r2SCAN+rVV10 predicts that RbKOsCl6 in P312 has a chlorine 3p occupation number per atom of 5.5 and a mean energy of the filled chlorine 3p states measured from the valence band edge of -3.17 eV.